Calculated properties

Crystal & Symmetry & Method & Absorption of a small sphere in water (400 to 700 nm) [μm²/μm³] & Absorption of a small sphere in water (700 to 1350 nm) [μm²/μm³] \\
\hline
Fe2CoSi & P4mm & r2SCAN & 11 & 3.7 \\
Y₄Rh₃In & P4/mmm & r2SCAN & 22 & 8.1 \\
Y₂NiAg & Amm2 & r2SCAN & 23 & 6.3 \\
CeLu3Ru3 & R3m & r2SCAN & 12 & 4.2 \\
Ca₂ZnSn & P2₁/m & r2SCAN & 21 & 3.0 \\
Ca3Cu2In4 & C2/m & r2SCAN & 23 & 5.0 \\
FrTlH & R-3m & r²SCAN+rVV10 & 26 & 5.8 \\
ScFe₃Ge₂ & P6₃/mmc & r2SCAN & 19 & 5.3 \\
Hf₃Ni₂CuZn₃ & P-62m & r2SCAN & 13 & 5.7 \\
YbO & Fm-3m & r2SCAN & 30 & 12 \\
TiPd₅Ge & P4/mmm & r2SCAN & 9.5 & 2.5 \\
Zr₄MoZn₃ & P4/mmm & r2SCAN & 12 & 5.3 \\
La₄RhGe & C2/c & r2SCAN & 16 & 5.1 \\
BaYZn₂Ge₂ & P-3m1 & r2SCAN & 16 & 3.5 \\
YbPdPb & P-62m & r2SCAN & 18 & 5.0 \\
Zr3Rh5 & Cmmm & r2SCAN & 10 & 4.3 \\
La₆CTe₅ & C2/m & r²SCAN+rVV10 & 8.7 & 17 \\
Ge₃AsTe₄ & Imm2 & r²SCAN+rVV10 & 6.6 & 1.8 \\
Mg₃NiGa₃Ge₂ & P-62m & r2SCAN & 10 & 2.7 \\
SrRhCuAs₂ & I-4m2 & r2SCAN & 26 & 7.8 \\
Mo₂NiRh₆ & C2/m & r2SCAN & 6.2 & 2.2 \\
Sc₃As₂Se & Immm & r2SCAN & 11 & 12 \\
ScZrCoRh & F-43m & r2SCAN & 14 & 6.8 \\
W3Cr2 & P4/mmm & r2SCAN & 8.9 & 3.6 \\
CaPd₂Au & P4/mmm & r2SCAN & 16 & 7.2 \\
Mg8Ni2In3 & Cmmm & r2SCAN & 12 & 3.5 \\
SrAg3Cd2 & P6/mmm & r2SCAN & 30 & 2.7 \\
MgPtO₂ & Cmmm & r2SCAN & 35 & 5.3 \\
Ca8As5P & I-4 & r²SCAN+rVV10 & 3.3 & 16 \\
Zn₇Ga₂ & P-31m & r2SCAN & 5.8 & 0.68 \\
Pt₂Te₂Se & R-3m & r²SCAN+rVV10 & 16 & 3.5 \\
La₃Co₂ & R-3c & r2SCAN & 13 & 4.2 \\